r2SCAN run on Cu3AuGe in Cmcm finished: energy width ΔE of the hyperbolic window = 0.00 eV, mean ε2 over 800–2500 nm (interband only, no Drude term) = 35